Computed values

monoclinic ZnGeAsP in Cc, #9; HSE06; theoretical min. direct gap 1.63 eV; calculated density 4.73 g/cm^3; decomposition energy (negative if stable) 3 meV/atom
triclinic CdFe₂PaO₆ in P1, #1; r2SCAN+U; E_form -2.32 eV per atom
monoclinic Sr₂Ni₂Ru₂Si₃Ge in C2, #5, (001) biaxial strain, ε = -1.5%; GGA-PBEsol; mean atomic volume 16.7 Å³/atom
tetragonal SrWO₄(001) on tetragonal SnO(001); r2SCAN+rVV10 with HSE06 band edges; band offset VBM(SrWO₄) − VBM(SnO) -3.84 eV; band offset CBM(SrWO₄) − CBM(SnO) 1.87 eV